DFT results

With an optimally tuned hybrid (PBE-based, with a spin-orbit correction), we obtain for SrHfSeS2 (Pnma) an excess of the minimum direct energy gap over Eg as predicted by the optimally tuned hybrid of 0.00 eV.
Calculations on potassium triselenide (Cmc2_1, #36) with an optimally tuned hybrid (PBE-based, with a spin-orbit correction) yield an excess of the minimum direct energy gap over Eg as predicted by the optimally tuned hybrid of 0.09 eV.